{"compound": "K2ThI6", "space_group": "P-31m, #162", "method": "r²SCAN+rVV10 shifted to the HSE06 gap", "ordinary refractive index at 589 nm": 1.93, "refractive index for 589 nm light polarised parallel to the c-axis": 1.94}
{"compound": "CsK4AuBi2", "space_group": "P63/mmc, #194", "method": "r²SCAN+rVV10", "formation energy [eV atom⁻¹]": -0.52}
{"compound": "lanthanum fluorocarbonate", "space_group": "P-62m, #189", "method": "DFT (r2SCAN)", "bandgap (r2SCAN, SOC not included) [eV]": 4.85}
{"compound": "SrScZn4", "space_group": "P6/mmm", "method": "DFT (r2SCAN)", "elastic stiffness constant C11 [GPa]": 143, "elastic stiffness constant C12 [GPa]": 39.5, "elastic stiffness constant C13 [GPa]": 16.7, "elastic stiffness constant C33 [GPa]": 103, "elastic stiffness constant C44 [GPa]": 21.2}
{"compound": "Pd9Al2Sn", "space_group": "P4/mmm", "method": "DFT (r2SCAN)", "(ρλ)_max (worst transport axis) [×10⁻¹⁶ Ω m²]": 13.0}
{"compound": "CrMo2Te2Se4", "space_group": "Pc, #7", "method": "r²SCAN+rVV10", "elastic stiffness constant C44 [GPa]": 44.1, "elastic stiffness constant C55 [GPa]": 12.4, "elastic stiffness constant C66 [GPa]": 12.2, "elastic stiffness constant C15 [GPa]": 0.9, "elastic stiffness constant C25 [GPa]": -3.1, "elastic stiffness constant C35 [GPa]": -10.8}
{"compound": "Y3Pt4Ga7", "space_group": "C2/m, #12", "method": "DFT (r2SCAN)", "hyperbolic spectral bandwidth Δ(ħω) [eV]": 0.00, "average interband contribution to Im(ε) in the 800–2500 nm range": 48}
{"compound": "Rb3MgHg2F9", "space_group": "P-3m1", "method": "DFT (r2SCAN)", "energy separation ΔE to the next valence band [eV]": 0.00}
{"compound": "In2PAs", "space_group": "P4/mmm, #123", "method": "DFT (PBEsol)", "density of electronic states g(E) within roughly 0.2 eV on either side of the Fermi level [states/eV per atom]": 0.518, "average Fermi velocity [10⁵ m/s]": 6.938}
{"compound": "MgScO(BO3)", "space_group": "Pmc21, #26", "method": "DFT (r2SCAN)", "CBM effective mass [m0]": 1.70}
{"compound": "Tl2HgSnS4", "space_group": "I-42m, #121", "method": "r²SCAN+rVV10", "electron effective mass for density of states calculations [m0]": 0.59, "effective conduction band density of states (300 K) [cm⁻³]": 1.1e+19, "energy separation to the next conduction band [eV]": 1.09, "hole eff. mass [m0]": 0.63, "valence-band density-of-states effective mass [m0]": 0.71, "300 K effective density of valence-band states NV [cm⁻³]": 1.5e+19}
{"compound": "Cs3Ho3US8", "space_group": "R-3m, #166", "method": "r²SCAN+rVV10", "remark": "4f levels left out", "hull distance [meV/atom]": 0.0, "ρ_calc [g/cm3]": 5.11, "net magnetic moment excluding 4f moments [μB per formula unit]": 0.00}
{"compound": "YZrRu2", "space_group": "Fm-3m, #225", "method": "DFT (r2SCAN)", "partial DOS of Y 4d states at EF per eV and Y atom": 0.23, "partial DOS of Zr 4d states at EF per eV and Zr atom": 0.34, "partial DOS of Ru 4d states at EF per eV and Ru atom": 0.32}
{"compound": "KCaAlF6", "space_group": "Imma, #74", "method": "DFT (r2SCAN)", "conduction-band effective mass along a [m0]": 0.57, "electron effective mass me* along the c direction [m0]": 0.59, "electron effective mass along the b axis [m0]": 0.59}
{"compound": "ScMgRh5P2", "space_group": "P4/mmm", "method": "DFT (r2SCAN)", "Bader volume averaged over Sc sites [Å^3]": 10.6, "Bader volume averaged over Mg sites [Å^3]": 5.2, "Bader volume averaged over Rh sites [Å^3]": 17.8, "Bader volume averaged over P sites [Å^3]": 13.5}
{"compound": "ZrPdGe", "space_group": "Pnma, #62", "method": "HSE06+SOC", "undoped thermopower at 300 K with ∇T along a [μV K⁻¹]": 20, "undoped thermopower at 600 K with ∇T along a [μV K⁻¹]": 32, "undoped thermopower at 900 K with ∇T along a [μV K⁻¹]": 32, "intrinsic Seebeck coefficient along the b axis at 300 K [μV K⁻¹]": -29, "intrinsic Seebeck coefficient along the b axis at 600 K [μV K⁻¹]": -38, "intrinsic Seebeck coefficient along the b axis at 900 K [μV K⁻¹]": -35}